Computed values

We ran r²SCAN on cubic Hf3Zn (space group Pm-3m, cubic) and found that its interband ε2 (0.5 eV) is 79, its interband ε2 (0.75 eV) is 43, its interband ε2 (1 eV) is 49, its interband ε2 (1.25 eV) is 43, its interband ε2 (1.5 eV) is 37 and its interband ε2 (2 eV) is 24.

When Sr2Pd4PtSn3 (space group P-4m2) is calculated with r²SCAN, the interband ε2 (3 eV) is 6.6 and the interband ε2 (5 eV) is 4.9.

We ran r²SCAN on orthorhombic Ba2Ag5Al4Ge (space group Amm2, orthorhombic) and found that its interband ε2 (0.5 eV) is 40, its interband ε2 (0.75 eV) is 33, its interband ε2 (1 eV) is 30, its interband ε2 (1.25 eV) is 29, its interband ε2 (1.5 eV) is 25 and its interband ε2 (2 eV) is 22.

When trigonal HfTiN (space group P3m1, trigonal) is calculated with r²SCAN, the interband ε2 (3 eV) is 12 and the interband ε2 (5 eV) is 7.0.

We ran r²SCAN on trigonal SrCaAu2As2 (space group P-3m1, trigonal) and found that its interband ε2 (3 eV) is 15 and its interband ε2 (5 eV) is 6.2.

When BaSrCu2Sn4 (space group Amm2) is calculated with r²SCAN, the interband ε2 (3 eV) is 14 and the interband ε2 (5 eV) is 6.4.

We ran r²SCAN on tetragonal Ca3ScMg4 (space group P4/mmm, tetragonal) and found that its interband ε2 (0.5 eV) is 45, its interband ε2 (0.75 eV) is 22, its interband ε2 (1 eV) is 18, its interband ε2 (1.25 eV) is 13, its interband ε2 (1.5 eV) is 10 and its interband ε2 (2 eV) is 9.1.

When orthorhombic Hf2AgN (space group Cmcm, orthorhombic) is calculated with r²SCAN, the interband ε2 (0.5 eV) is 42, the interband ε2 (0.75 eV) is 34, the interband ε2 (1 eV) is 30, the interband ε2 (1.25 eV) is 27, the interband ε2 (1.5 eV) is 29 and the interband ε2 (2 eV) is 22.